SrGa2Br6 (R3) | r2SCAN+rVV10 | electron polaron level depth (E_CBM − ε_pol): 2.39 eV | self-trapping energy of the electron polaron: 0.91 eV | energy gain from electron self-localization on a metal or metalloid atom: 0.91 eV
dolomite-type SrSn(BO3)2 | r2SCAN | electron polaron level depth (E_CBM − ε_pol): 2.37 eV | self-trapping energy of the electron polaron: 0.65 eV
RbLaW2O8 (C2/m, no. 12) | r2SCAN | electron polaron level depth (E_CBM − ε_pol): 1.76 eV | self-trapping energy of the electron polaron: 0.73 eV